Calculated properties

Within DFT (PBEsol), HgZn3Se2Te2 in No. 25 (+1% biaxial strain in the (001) plane) is found to have an elastic strain energy of 0.819 meV/atom and an average of the two in-plane principal stresses (tension taken as positive) of 0.595 GPa.